DFT results

Task: estimate the r²SCAN+rVV10 result for PuSbCl₆ (space group R3̄).
Answer: site moments (Pu) 4.71 μB